Simulation summary

| Compound | Space group | Case | observed | Method | Remark | Result |
|---|---|---|---|---|---|---|
| Ag2ZrTeO6 | R-3 | - | - | DFT-r2SCAN | - | n-type DOS effective mass 0.36 m_e; electron effective density of states (Nc) at 300 K 5.4e+18 cm⁻³; CB1–CB2 separation 1.96 eV; effective hole mass 2.9 m_e; density-of-states mass m_d* for holes 8.0 m_e; N_V (300 K) 5.7e+20 cm⁻³ |
| CaMo5O8 | P21/c | - | - | r²SCAN+U | - | nearest-neighbour bond length d(Mo–O) 1.93 Å; nearest-neighbour bond length d(Ca–O) 2.33 Å |
| Cu5MnF12 | C2/m | - | - | r²SCAN+U | - | b-axis electron effective mass 2.0 m_e; electron effective mass along a 2.1 m_e |
| TaNbN2 | Amm2 | - | - | r²SCAN+rVV10 | - | D(E) averaged from about 0.4 eV below to about 0.4 eV above E_F 0.179 states/eV per atom; formation energy referenced to the P63/mmc phases of NbN and TaN -6.349 meV/atom |
| P63/mmc manganese telluride (11-20) on F-43m beryllium sulfide (110), fit 2 | - | - | - | r²SCAN+rVV10 with HSE06 band edges | - | ΔE_v (MnTe relative to BeS) 2.00 eV; ΔE_c (MnTe relative to BeS) -1.02 eV |
| AgSn | P21/m | - | - | DFT-r2SCAN | - | mean net atomic charge of Ag from Bader analysis -0.20 e; mean net atomic charge of Sn from Bader analysis 0.20 e |
| PdAg6Zn10 | P-31m | - | - | DFT-r2SCAN | - | average Bader volume of Pd 18.9 Å^3; average Bader volume of Ag 18.1 Å^3; average Bader volume of Zn 13.8 Å^3 |
| CrVO4-type InPO4 | - | neutral Va_O, Wyckoff site 8f, x = 0, y = 0.25, z = 0.06, O-rich chemical potential | - | DFT-r2SCAN | - | formation energy 4.26 eV |
| Y4PdAl | F-43m | - | - | DFT-r2SCAN | - | electrical resistivity at 300 K 240.0 uOhm cm |
| CaPdPb | Pnma | - | - | DFT-r2SCAN | metallic, and in good metals electrons carry most of the heat | ratio of bulk modulus to shear modulus 3.24; compressional wave velocity 3.34 km s⁻¹; sound velocity v_T (shear mode) 1.56 km s⁻¹; average speed of sound 1.76 km s⁻¹; Debye temperature θ_D 182 K; minimum lattice thermal conductivity 0.43 W/m-K |
| double perovskite Sr2NdBiO6 (001) surface | - | - | - | DFT-r2SCAN | - | E_surf 1.04 J m-2 |
| Cu3MgMn4O12 | Im-3 | - | - | DFT-r2SCAN | - | Curie temperature T_C 225 K; T_ord (mean field) 320 K; Curie-Weiss temperature θ_CW -256 K; magnon bandwidth W 276 meV |
| PrAuGe | P63mc | - | - | DFT-HSE06 | - | intrinsic σ/τ at 300 K 89 ×10¹⁸ per Ω m s; intrinsic σ/τ at 600 K 93 ×10¹⁸ per Ω m s; intrinsic σ/τ at 900 K 99 ×10¹⁸ per Ω m s |
| NiAs-type AlP | P63/mmc | Co_Al, substitution level 1/18 | - | DFT-r2SCAN | - | unit cell dimension a 3.585 Å; lattice parameter c 5.642 Å; average distance from the dopant site to its 6 nearest neighbors 2.430 Å; relative change in mean atomic volume -1.461 % |
| GdCoAl5 | P4/mmm | - | - | DFT-r2SCAN | - | worst-axis resistivity scaling figure of merit ρ_0 × λ 47.9 ×10⁻¹⁶ Ω m² |
| amorphous Zn24.2In20.6O55.2 | - | - | - | r²SCAN with HSE06's shift | a learned potential made the glass | refractive index n at λ = 633 nm 2.177 |
| Rb3Ce3PaTe8 | R-3m | - | - | r²SCAN+rVV10 | - | calculated E_g^dir 0.80 eV |
| C2H12N2O16S3U2 | P1 | - | - | r²SCAN+rVV10 | - | m_h* (17° from c) 28 m_e |
| Tl2W3MoO12 | C2/m | - | - | r²SCAN+U | - | energy above the hull (EAH) 29 meV/atom; ρ 7.52 g/cm^3 |
| NaLiIn2Cl4 | P1 | - | - | r²SCAN+rVV10 | - | formation energy -1.51 eV atom⁻¹ |
| Ac3VN5 | I4/mcm | - | - | DFT-HSE06 | - | largest magnitude of the magnetisation integrated over one N-centred atomic sphere 0.63 μB |
| Ba4AgInSe6 | P21/c | - | - | r²SCAN+rVV10 | - | calculated E_g^dir 1.69 eV |
| La3Au4Ga7 | C2/m | - | - | DFT-r2SCAN | - | nearest-neighbour bond length d(Au–Ga) 2.57 Å; nearest-neighbour bond length d(La–Ga) 3.16 Å; nearest-neighbour bond length d(La–Au) 3.19 Å |
| beta-As2Te3 | R-3m | Cr substituting for Te (3-fold site), 1 in 21 | undoped As2Te3 (monoclinic, C2/m): band gap = 1.0 eV (0 K) | DFT-r2SCAN | doubtful: the moment doesn't fit the electron count, so bands are partly filled on this k-mesh | calculated width of the largest electronic gap close to E_F 0.204 eV; calculated energy separation between the highest filled and lowest empty states 0.000 eV |